Computed values

Within r²SCAN, CaPd₄Bi (F-43m) is found to have a mean Bader basin volume (Ca) of 12.9 Å³, a mean Bader basin volume (Pd) of 18.6 Å³ and a mean Bader basin volume (Bi) of 24.8 Å³.
AuCu3-type GdSn₃ was studied in r²SCAN, where its absorption of a small sphere in water (400 to 700 nm) equals 12 μm²/μm³ and its absorption of a small sphere in water (700 to 1350 nm) equals 2.7 μm²/μm³.
Conduction electrons in CeMg2Si2-type BaPd₂As₂ was studied in r²SCAN + spin-orbit coupling (remark: The undoped crystal's own electrons and holes change the coefficient by 10 μV/K or more up to 10²¹ per cm³ at 300 K, up to 10²¹ at 600 K and up to 10²¹ at 900 K, and the second set's often at heavier doping and lower temperature too. Those values hang on the overlap, and on giving electrons and holes the same relaxation time. r2SCAN can close a real gap), where its highest power factor over relaxation time (300 K) equals 2.1 ×10¹⁰ W/(m K² s), its highest power factor over relaxation time (600 K) equals 5.6 ×10¹⁰ W/(m K² s) and its highest power factor over relaxation time (900 K) equals 9.1 ×10¹⁰ W/(m K² s).
Within RPBE, a (110)-oriented surface of palladseite (Pd₁₇Se₁₅) (slab: large) is found to have an adsorption energy of H by RPBE of -0.30 eV, an adsorption energy of CO by RPBE of -0.97 eV and an adsorption energy of H less that of CO by RPBE of 0.67 eV.
Within r²SCAN+SOC, a (010)-oriented surface of La₃Au₄Sn₂ (C2/m) (7.0 Å thick film) (remark: doubtful: it includes the strain energy of another functional's geometry) is found to have a surface energy of 1.15 J/m2.
C₁₆H₁₄BN₆Tl (P2₁) was studied in r²SCAN+rVV10, where its field gradient Vzz (Tl) equals -17.3 ×10²¹ V/m², its field gradient's asymmetry (Tl) equals 0.39, its field gradient Vzz (B) equals -1.61 ×10²¹ V/m², its field gradient's asymmetry (B) equals 0.68, its quadrupole coupling size (B) equals 1.58 MHz and its highest NQR line (B) equals 0.849 MHz.
InPO₄·H₂O (P-1) was studied in r²SCAN, where its computed least direct gap equals 4.47 eV.
Within GGA-PBEsol, BeZnSeTe (P3m1) is found to have a mean electron mass of 0.15 m_e.
YAu5 (Cm) was studied in r²SCAN, where its field gradient Vzz (Y) equals 0.18 ×10²¹ V/m² and its field gradient's asymmetry (Y) equals 0.38.
Within HSE06+BSE, Li₅HCl₄ (I4/mmm) (uniaxial [110] strain of +1%) is found to have a binding energy of the lowest direct exciton of 1.131 eV, an energy of the lowest bright exciton of 4.720 eV and a refractive index at 589 nm with excitons of 1.910.
Ca4N2S (Cmcm) was studied in r²SCAN + spin-orbit coupling, where its undoped conductivity over relaxation time (900 K) equals 0.0013 ×10¹⁸ per Ω m s.
Within r²SCAN, CaAuIn3 (P21/m) is found to have a unscreened plasma energy of free electrons of 4.45 eV, a least unscreened plasma energy over polarisations of 3.79 eV, a lowest plasmon of 10.92 eV, a plasmonic quality −ε1/ε2 at 633 nm of 0.41, a sunlight absorbed by an opaque piece of 33 % and a daylight through a 10 nm film of 18 %.
Within r²SCAN, LaMgAgIn (F-43m) is found to have a volume of 25.0 Å³/atom.
Within r²SCAN, a (301)-oriented surface of tantalum heminitride (P4₂/mnm) is found to have a work function of 3.87 eV.
LaFClI (R3m) (ε_biax = +1.5% in the (0001) plane, all other strains zero) was studied in TPSSh, where its computed smallest direct gap equals 4.114 eV.
Mg₃Ga₂Se₆ (C2) was studied in r²SCAN+rVV10, where its energy of formation equals -1.09 eV/atom.
a film of InSe (0001) [P6₃/mmc] on LaNbO₄ (22-1) was studied in r²SCAN+rVV10, where its work of separation equals 0.38 J/m², its shortest distance across equals 2.80 Å and its interface dipole equals -0.03 eV.
Within r²SCAN, Pd6PtCu5 (Cmmm) is found to have a unscreened plasma energy of free electrons of 4.82 eV, a least unscreened plasma energy over polarisations of 4.31 eV, a plasmonic quality −ε1/ε2 at 633 nm of 0.71, a sunlight absorbed by an opaque piece of 30 %, a daylight through a 10 nm film of 26 % and a width of hyperbolic range of 0.00 eV.
A neutral missing N atom (Va(N)) (next to 1 Hf, 1 Ti and 4 V) in HfTi₂VN₄ (P4mm) (32-atom simulation cell, with respect to the elemental phases) was studied in r²SCAN (remark: doubtful: the cells may be in different spin or electronic states, so their differences needn't come from the stated change), where its defect formation energy equals 1.94 eV.
La₃Mg₂Al (P4/mmm) was studied in r²SCAN, where its states at the Fermi level equals 0.82 per eV per atom.
DyRh₃C (Pm-3m) was studied in HSE, where its undoped conductivity over relaxation time (300 K) equals 100 ×10¹⁸ per Ω m s, its undoped conductivity over relaxation time (600 K) equals 100 ×10¹⁸ per Ω m s and its undoped conductivity over relaxation time (900 K) equals 100 ×10¹⁸ per Ω m s.
KNaPuSe3 (P21/m) was studied in r²SCAN+rVV10, where its quadrupole coupling size (Na) equals 0.262 MHz and its highest NQR line (Na) equals 0.146 MHz.
Nb₄Pb₄BiSb₃ (I4mm) was studied in PET-OMat-S (machine-learned potential) (remark: without LO-TO splitting), where its top optical phonon equals 206 cm-1.
Co₂PtPdSi₂ (P4mm) (uniaxial [110] strain of +2.25%) was studied in vdW-DF3-opt1, where its volume equals 12.7 Å³/atom.
Within r²SCAN, Ba3Cu3Si2 (R-3m) is found to have a shear modulus of 19.0 GPa, a Young's modulus of 50.1 GPa, a Poisson ratio of 0.32, a density of 5.52 g/cm³, a hydrostatic bulk modulus of 45.2 GPa and a universal anisotropy index of 3.4.
MnRu₅Ga₄ (P4/mmm) (constrained to the MnCo₅Ga₄ lattice) was studied in GGA-PBEsol, where its transverse speed of sound in a polycrystal equals 3.782 km/s and its elastic Debye temperature equals 560.7 K.
Within r²SCAN, VNi9Al2 (P4/mmm) is found to have a field gradient Vzz (V) of 0.83 ×10²¹ V/m², a field gradient's asymmetry (V) of 0.00, a quadrupole coupling size (V) of 1.05 MHz, a highest NQR line (V) of 0.224 MHz and a field gradient Vzz (Al) of 0.04 ×10²¹ V/m².
TaRh (P2₁/m) was studied in r²SCAN+SOC, where its energy of formation equals -0.50 eV/atom.
Within r²SCAN+rVV10, a film of hexagonal CdS (10-10) on HgCdTe₂ (001) [zincblende (100)] is found to have a work of separation of 0.372 J/m², a shortest distance across of 2.68 Å and an interface dipole of 0.660 eV.
A (100)-oriented surface of ordered SrSn₀.₅Ge₀.₅ (P2₁/m) (top layer Sn, then Sr) was studied in r²SCAN, where its work function equals 3.41 eV.
Within r²SCAN+rVV10, Hf₂ZrSnSe₆S₂ (C2) is found to have an energy of formation of -1.30 eV/atom.
La₂PtGa₈ (P4/mmm) was studied in r²SCAN, where its wavelength (dip in reflectance) equals 670 nm and its reflectance (dip in reflectance) equals 63 %.